{"compound": "PbHgO3", "space_group": "#167", "method": "DFT (PBE)", "volume of the unit cell (hexagonal axes, Z = 6) [Å³]": 454.0}
{"compound": "HfCs2O3", "space_group": "#63", "method": "r2SCAN meta-GGA", "unit cell volume (24 atoms) [Å³]": 516.7}
{"compound": "Ti2GeN", "space_group": "P63/mmc", "method": "HSE03+SOC", "cell volume [Å³]": 100.7, "number of atoms in the cell": 8, "volume per atom [Å³]": 12.59}
{"compound": "Sc4YAlN6", "space_group": "Amm2", "method": "HSE06 hybrid DFT", "volume of the conventional unit cell (24 atoms) [Å³]": 275.7}
{"compound": "SiGeC2", "space_group": "Ama2", "method": "r2SCAN meta-GGA", "unit cell volume [Å³]": 226.5, "number of atoms in the cell": 16}
{"compound": "GaCuNb4", "space_group": "#97", "method": "r2SCAN meta-GGA", "volume of the unit cell (12 atoms) [Å³]": 198.6}
{"compound": "YbBrF", "space_group": "P4/nmm", "method": "r2SCAN+D4", "cell volume V (6 atoms) [Å³]": 119.3}
{"compound": "Zr31CrO15N33", "space_group": "#1", "method": "r2SCAN meta-GGA", "unit-cell volume (Z = 1) [Å³]": 1039, "volume per atom [Å³]": 12.99}
{"compound": "CoFeCaSi2", "space_group": "#119", "method": "r2SCAN meta-GGA", "unit cell volume [Å³]": 151.5, "number of formula units Z": 2}
{"compound": "Al3BP3As", "space_group": "Pmm2", "method": "r2SCAN meta-GGA", "unit cell volume [Å³]": 148.7, "number of formula units Z": 1, "volume per atom [Å³]": 18.59}
{"compound": "Ca3SiS", "space_group": "Imma", "method": "PBEsol+D3(BJ)", "unit cell volume (Z = 4) [Å³]": 525.1}
{"compound": "InZn3", "space_group": "#194", "method": "r2SCAN+SOC", "conventional cell volume [Å³]": 141.6, "number of formula units Z": 2, "volume per atom [Å³]": 17.70}